GaAlSe3 (space group Cmc21), sheet, 3 layers by r2SCAN+D3(BJ) → cleavage energy 0.3 J/m2